Calculated properties

Within r2SCAN with HSE06 band edges, N vacancy in Ga27As26N [P1] (in the growth that favours it most) is found to have a defect formation energy ΔH_D,q (q = +1, E_F = E_V) of 0.72 eV, a defect formation energy ΔH_D,q (q = 0, E_F = E_V) of 1.57 eV, a defect formation energy ΔH_D,q (q = -1, E_F = E_V) of 1.98 eV, a defect formation energy ΔH_D,q (q = -2, E_F = E_V) of 3.40 eV and a defect formation energy ΔH_D,q (q = -3, E_F = E_V) of 4.79 eV. Within r2SCAN with HSE06 band edges, a vacant F site in rhombohedral LaOF [R-3m] (Δμ at the growth limit of lowest defect ΔH_f) is found to have a defect formation energy ΔH_D,q (q = +1, E_F = E_V) of -4.09 eV and a defect formation energy ΔH_D,q (q = -1, E_F = E_V) of 5.49 eV. Within r2SCAN+rVV10 with HSE06 band edges, Mg on La's site in La3SbS6 [Cmc21] (site 8b at 0.19 0.4 0.08, in the growth that favours it most) (remark: further charges may be stable) is found to have a defect formation energy ΔH_D,q (q = 0, E_F = E_V) of 1.02 eV and a defect formation energy ΔH_D,q (q = -1, E_F = E_V) of 1.65 eV. Within r2SCAN with HSE06 band edges, Se on the Sb site in NbRuSb half-Heusler (Δμ at the growth limit of lowest defect ΔH_f) (remark: further charges may be stable) is found to have a defect formation energy ΔH_D,q (q = +1, E_F = E_V) of 0.23 eV and a defect formation energy ΔH_D,q (q = 0, E_F = E_V) of 1.25 eV. N on the Se site in RbBSe3 [P21/c] (4e site at (0.04, 0.69, 0.86), most favorable growth conditions for the defect) was studied in r2SCAN+rVV10 with HSE06 band edges, where its defect formation energy ΔH_D,q (q = +1, E_F = E_V) equals 3.19 eV, its defect formation energy ΔH_D,q (q = 0, E_F = E_V) equals 3.06 eV and its defect formation energy ΔH_D,q (q = -1, E_F = E_V) equals 3.88 eV. Within r2SCAN with HSE06 band edges, F on the O site in pucherite (BiVO4) (8d site (0.15, 0.31, 0.04), growth conditions most favorable to the defect) is found to have a defect formation energy ΔH_D,q (q = +1, E_F = E_V) of -2.20 eV and a defect formation energy ΔH_D,q (q = 0, E_F = E_V) of 0.34 eV. A H interstitial defect in BaAsSe3 [P21/c] (Δμ at the growth limit of lowest defect ΔH_f) was studied in r2SCAN+rVV10 with HSE06 band edges, where its defect formation energy ΔH_D,q (q = +1, E_F = E_V) equals 0.17 eV, its defect formation energy ΔH_D,q (q = 0, E_F = E_V) equals 1.65 eV and its defect formation energy ΔH_D,q (q = -1, E_F = E_V) equals 2.91 eV. Li on the Hg site in Hg(NO3)(OH) [P21/c] (reservoirs: phases into which the host would decompose) was studied in r2SCAN+rVV10 with HSE06 band edges, where its defect formation energy ΔH_D,q (q = +1, E_F = E_V) equals 1.19 eV, its defect formation energy ΔH_D,q (q = 0, E_F = E_V) equals 1.34 eV and its defect formation energy ΔH_D,q (q = -1, E_F = E_V) equals 2.79 eV. Within r2SCAN with HSE06 band edges, Fe on the Li site in Li3AlN2 [Ia-3] (Δμ at the growth limit of lowest defect ΔH_f) is found to have a defect formation energy ΔH_D,q (q = +3, E_F = E_V) of -1.45 eV, a defect formation energy ΔH_D,q (q = +2, E_F = E_V) of -1.70 eV, a defect formation energy ΔH_D,q (q = +1, E_F = E_V) of -0.25 eV, a defect formation energy ΔH_D,q (q = 0, E_F = E_V) of 2.71 eV and a defect formation energy ΔH_D,q (q = -1, E_F = E_V) of 7.10 eV. F on the O site in Ti2SnO6 [P-31m] (Δμ at the growth limit of lowest defect ΔH_f) was studied in r2SCAN with HSE06 band edges (remark: further charges may be stable), where its defect formation energy ΔH_D,q (q = +1, E_F = E_V) equals -2.86 eV and its defect formation energy ΔH_D,q (q = 0, E_F = E_V) equals 0.61 eV. F on the Se site in PtTeSe4 [C2/m] (4i site, fractional coordinates 0.13, 0, 0.35, growth regime where this defect forms most readily) was studied in r2SCAN+rVV10 with HSE06 band edges, where its defect formation energy ΔH_D,q (q = +1, E_F = E_V) equals 0.93 eV and its defect formation energy ΔH_D,q (q = -1, E_F = E_V) equals 1.16 eV. Within r2SCAN+rVV10 with HSE06 band edges, La on Bi's site in LaBi3Te6 [P21/m] (site 2e at 0.96 0.25 0.7, in the growth that favours it most) is found to have a defect formation energy ΔH_D,q (q = 0, E_F = E_V) of 0.18 eV. Al on the Mg site in Y2MgSe4 [Fd-3m] (Δμ at the growth limit of lowest defect ΔH_f) was studied in r2SCAN+rVV10 with HSE06 band edges, where its defect formation energy ΔH_D,q (q = +1, E_F = E_V) equals -1.41 eV and its defect formation energy ΔH_D,q (q = 0, E_F = E_V) equals 0.72 eV. Cr on the Zr site in Sr7Zr(BO3)6 [R-3] (Δμ at the growth limit of lowest defect ΔH_f) was studied in r2SCAN with HSE06 band edges, where its defect formation energy ΔH_D,q (q = +2, E_F = E_V) equals -0.33 eV, its defect formation energy ΔH_D,q (q = +1, E_F = E_V) equals -0.08 eV, its defect formation energy ΔH_D,q (q = 0, E_F = E_V) equals 0.82 eV, its defect formation energy ΔH_D,q (q = -1, E_F = E_V) equals 2.68 eV and its defect formation energy ΔH_D,q (q = -2, E_F = E_V) equals 7.83 eV. Within r2SCAN with HSE06 band edges, vanadium on the Zn site in ZnBeSe2 [I-42d] (Δμ at the growth limit of lowest defect ΔH_f) is found to have a defect formation energy ΔH_D,q (q = +2, E_F = E_V) of 0.12 eV, a defect formation energy ΔH_D,q (q = +1, E_F = E_V) of -0.20 eV, a defect formation energy ΔH_D,q (q = 0, E_F = E_V) of 1.26 eV, a defect formation energy ΔH_D,q (q = -1, E_F = E_V) of 4.44 eV, a defect formation energy ΔH_D,q (q = -2, E_F = E_V) of 7.99 eV and a defect formation energy ΔH_D,q (q = -3, E_F = E_V) of 12.25 eV. Within r2SCAN with HSE06 band edges, a vacant Ca site in Ca3Al2Si3O12 [Ia-3d] (Δμ at the growth limit of lowest defect ΔH_f) (remark: further charges may be stable) is found to have a defect formation energy ΔH_D,q (q = -1, E_F = E_V) of 5.30 eV and a defect formation energy ΔH_D,q (q = -2, E_F = E_V) of 7.77 eV. Within r2SCAN with HSE06 band edges, Fe on the Zr site in t-ZrO2 (Δμ at the growth limit of lowest defect ΔH_f) (remark: further charges may be stable) is found to have a defect formation energy ΔH_D,q (q = +2, E_F = E_V) of 0.12 eV and a defect formation energy ΔH_D,q (q = -1, E_F = E_V) of 3.55 eV. Within r2SCAN with HSE06 band edges, a vacant P site in AlSiP3 [Pnma] (8d site (0.11, 0.06, 0.61), growth conditions most favorable to the defect) is found to have a defect formation energy ΔH_D,q (q = +1, E_F = E_V) of 1.80 eV, a defect formation energy ΔH_D,q (q = 0, E_F = E_V) of 2.34 eV and a defect formation energy ΔH_D,q (q = -1, E_F = E_V) of 3.26 eV. Within r2SCAN with HSE06 band edges, Mn on the Cu site in chalcopyrite CuAlS2 (Δμ at the growth limit of lowest defect ΔH_f) is found to have a defect formation energy ΔH_D,q (q = 0, E_F = E_V) of 1.50 eV, a defect formation energy ΔH_D,q (q = -1, E_F = E_V) of 4.99 eV, a defect formation energy ΔH_D,q (q = -2, E_F = E_V) of 8.05 eV and a defect formation energy ΔH_D,q (q = -3, E_F = E_V) of 11.79 eV. Ni on the Mo site in 2H-MoS2 (Δμ at the growth limit of lowest defect ΔH_f) was studied in r2SCAN+rVV10 with HSE06 band edges, where its defect formation energy ΔH_D,q (q = -4, E_F = E_V) equals 8.26 eV. Within r2SCAN with HSE06 band edges, a Co interstitial defect in MgO (Δμ at the growth limit of lowest defect ΔH_f) (remark: further charges may be stable) is found to have a defect formation energy ΔH_D,q (q = +2, E_F = E_V) of 1.91 eV, a defect formation energy ΔH_D,q (q = +1, E_F = E_V) of 4.64 eV, a defect formation energy ΔH_D,q (q = 0, E_F = E_V) of 9.46 eV and a defect formation energy ΔH_D,q (q = -1, E_F = E_V) of 15.72 eV. Within r2SCAN with HSE06 band edges, Zn on the Si site in alpha-quartz SiO2 (Δμ at the growth limit of lowest defect ΔH_f) (remark: further charges may be stable) is found to have a defect formation energy ΔH_D,q (q = -1, E_F = E_V) of 6.65 eV and a defect formation energy ΔH_D,q (q = -2, E_F = E_V) of 11.10 eV. Within r2SCAN with HSE06 band edges, Er on the Li site in Li3NbO4 [I-43m] (Δμ at the growth limit of lowest defect ΔH_f) (remark: further charges may be stable) is found to have a defect formation energy ΔH_D,q (q = +2, E_F = E_V) of -6.56 eV, a defect formation energy ΔH_D,q (q = +1, E_F = E_V) of -2.30 eV and a defect formation energy ΔH_D,q (q = 0, E_F = E_V) of 2.26 eV. Within r2SCAN with HSE06 band edges, Mg on the Tl site in Li5TlO4 [P42/nmc] (Δμ at the growth limit of lowest defect ΔH_f) is found to have a defect formation energy ΔH_D,q (q = +1, E_F = E_V) of 2.10 eV, a defect formation energy ΔH_D,q (q = 0, E_F = E_V) of 1.86 eV and a defect formation energy ΔH_D,q (q = -1, E_F = E_V) of 3.06 eV. A vacant P site in AgAlP2S6 [Fdd2] (Δμ at the growth limit of lowest defect ΔH_f) was studied in r2SCAN with HSE06 band edges, where its defect formation energy ΔH_D,q (q = +1, E_F = E_V) equals 1.41 eV, its defect formation energy ΔH_D,q (q = 0, E_F = E_V) equals 2.36 eV and its defect formation energy ΔH_D,q (q = -1, E_F = E_V) equals 4.04 eV. Within r2SCAN with HSE06 band edges, Li on the Ta site in Li5TaO5 [C2/m] (Δμ at the growth limit of lowest defect ΔH_f) (remark: further charges may be stable) is found to have a defect formation energy ΔH_D,q (q = -3, E_F = E_V) of 10.42 eV and a defect formation energy ΔH_D,q (q = -4, E_F = E_V) of 13.88 eV. A vacant Au site in CuAuIn2S4 [Fmm2] (Δμ at the growth limit of lowest defect ΔH_f) was studied in r2SCAN with HSE06 band edges, where its defect formation energy ΔH_D,q (q = +1, E_F = E_V) equals 0.86 eV, its defect formation energy ΔH_D,q (q = 0, E_F = E_V) equals 0.78 eV and its defect formation energy ΔH_D,q (q = -1, E_F = E_V) equals 0.94 eV. Within r2SCAN with HSE06 band edges, Si on As's site in Zn4O(AsO4)2 [P21/c] (site 4e at 0.0 0.52 0.21, in the growth that favours it most) (remark: further charges may be stable) is found to have a defect formation energy ΔH_D,q (q = +1, E_F = E_V) of 2.77 eV, a defect formation energy ΔH_D,q (q = 0, E_F = E_V) of 1.91 eV and a defect formation energy ΔH_D,q (q = -1, E_F = E_V) of 3.09 eV. A vacant H site in CsRbPtH2 [R3m] (3a site (0, 0, 0.83), most favorable growth conditions for the defect) was studied in r2SCAN+rVV10 with HSE06 band edges, where its defect formation energy ΔH_D,q (q = +1, E_F = E_V) equals -0.40 eV, its defect formation energy ΔH_D,q (q = 0, E_F = E_V) equals 0.83 eV and its defect formation energy ΔH_D,q (q = -1, E_F = E_V) equals 3.80 eV. Within r2SCAN+rVV10 with HSE06 band edges, Hg on the Cd site in MgHgCd2S4 [I-42m] (Δμ at the growth limit of lowest defect ΔH_f) is found to have a defect formation energy ΔH_D,q (q = +2, E_F = E_V) of 0.27 eV, a defect formation energy ΔH_D,q (q = +1, E_F = E_V) of 0.46 eV and a defect formation energy ΔH_D,q (q = 0, E_F = E_V) of 0.10 eV. Within r2SCAN+rVV10 with HSE06 band edges, C on the Sb site in ordered In0.25Al0.75Sb [P-43m] (Δμ at the growth limit of lowest defect ΔH_f) is found to have a defect formation energy ΔH_D,q (q = 0, E_F = E_V) of 2.46 eV and a defect formation energy ΔH_D,q (q = -1, E_F = E_V) of 2.51 eV. Within r2SCAN with HSE06 band edges, Fe on Bi's site in LaBiO4 [C2/c] (in equilibrium with the phases into which the crystal would decompose) (remark: further charges may be stable) is found to have a defect formation energy ΔH_D,q (q = +1, E_F = E_V) of 0.05 eV, a defect formation energy ΔH_D,q (q = 0, E_F = E_V) of 1.48 eV, a defect formation energy ΔH_D,q (q = -1, E_F = E_V) of 3.77 eV and a defect formation energy ΔH_D,q (q = -2, E_F = E_V) of 6.19 eV.